Computed values

SevenNet-l3i5 (machine-learned potential) run on AgAl₃ (Cmmm) finished: conventional cell volume = 134.4 Å³, number of atoms in the cell = 8, volume per atom = 16.80 Å³
rev-vdW-DF2 run on In₃Al₃AsSb₅ (P3m1) finished: conventional cell volume (Z = 1) = 386.1 Å³
PET-MAD-S 1.6+D3(BJ) (machine-learned potential) run on Na2H2Cl3F (Pm) finished: conventional cell volume = 146.0 Å³, number of atoms in the cell = 8
PBEsol run on Y₂AlN₃ (Immm) finished: conventional cell volume (Z = 2) = 150.5 Å³
rVV10 run on FeC₂N₂Se₂ (C2/m) (remark: not the ground state) finished: conventional cell volume = 256.9 Å³, number of atoms in the cell = 14
PET-OMat-S (machine-learned potential) run on GdVO4 (I41/amd) finished: conventional cell volume (24 atoms) = 341.7 Å³
r2SCAN+rVV10 run on Rb₂PtH₃At₃ (P31m) finished: conventional cell volume = 278.5 Å³, number of atoms in the cell = 9
r2SCAN run on Co₇Al (Im3̄m) finished: conventional cell volume (16 atoms) = 179.4 Å³, volume per atom = 11.21 Å³
rev-vdW-DF2 run on BaAl₂AuZn (I4mm) finished: conventional cell volume (10 atoms) = 225.2 Å³
r2SCAN run on CaPdPtGe₂ (I4̄m2) finished: conventional cell volume (Z = 2) = 187.8 Å³, volume per atom = 18.78 Å³
PET-OMat-S (machine-learned potential) run on MgZrCu (P4/nmm) finished: conventional cell volume = 113.2 Å³, number of atoms in the cell = 6, volume per atom = 18.87 Å³
MACE-MPA-0+D3(BJ) (machine-learned potential) run on indium(III) phosphate (InPO₄) (Cmmm) finished: conventional cell volume (12 atoms) = 121.3 Å³
PBEsol run on Li₄Ni (I4/mmm) finished: conventional cell volume = 151.3 Å³, number of formula units Z = 2
HSE06 run on LiRaF₃ (P4/nmm) finished: conventional cell volume = 151.3 Å³, number of atoms in the cell = 10
PET-OMat-S (machine-learned potential) run on In₂Ga₂As₂BiSb (Pm) finished: conventional cell volume = 245.3 Å³, number of formula units Z = 1
r2SCAN+rVV10 run on magnesium tetrafluoroborate (Mg(BF₄)₂) (C2/m) finished: conventional cell volume (Z = 2) = 247.1 Å³
PBE run on Nb3Br8 (R-3m) finished: conventional cell volume (hexagonal axes, Z = 6) = 1938 Å³, volume per atom = 29.36 Å³
r2SCAN+U+rVV10 run on NbMoCl₇ (C2/m) finished: conventional cell volume = 907.6 Å³, number of formula units Z = 4
PBEsol run on Ti₄Al (I4/m) finished: conventional cell volume (10 atoms) = 163.4 Å³, volume per atom = 16.34 Å³
SevenNet-l3i5 (machine-learned potential) run on SmNi₂P₂ (Fmmm) finished: conventional cell volume (Z = 4) = 291.2 Å³, volume per atom = 14.56 Å³
r2SCAN run on Zr₅Ir₃H (P6₃/mcm) finished: conventional cell volume = 310.5 Å³, number of atoms in the cell = 18
PBE run on WMoO₆ (C2/m) finished: conventional cell volume = 221.1 Å³, number of formula units Z = 2
PET-OMat-S (machine-learned potential) run on NbCo₂ (P6₃/mmc) finished: conventional cell volume (Z = 4) = 152.0 Å³
r2SCAN run on RhPtCu₂Zn₄ (I4/mmm) finished: conventional cell volume (Z = 2) = 209.6 Å³
r2SCAN run on Ti₂NbSi₂ (P4/mbm) finished: conventional cell volume (10 atoms) = 153.6 Å³, volume per atom = 15.36 Å³
MACE-MPA-0 (machine-learned potential) run on Ta₅RuGe₂ (P4̄m2) finished: conventional cell volume = 129.9 Å³, number of atoms in the cell = 8
LDA run on ZrGeSb (P4/nmm) finished: conventional cell volume = 121.4 Å³, number of formula units Z = 2, volume per atom = 20.23 Å³
r2SCAN run on Cd₃In (Pm3̄m) finished: conventional cell volume = 90.83 Å³, number of formula units Z = 1
PBE+D3(BJ) run on TiSnS₄ (P3̄m1) finished: conventional cell volume (6 atoms) = 122.6 Å³
r2SCAN run on Li3PtGaGe (P3m1) finished: conventional cell volume (Z = 1) = 84.60 Å³
SevenNet-0 (machine-learned potential) run on RuCoNiSi₆ (P3m1) finished: conventional cell volume = 124.2 Å³, number of atoms in the cell = 9
PBEsol run on NbRh (P2/m) finished: conventional cell volume (Z = 3) = 92.19 Å³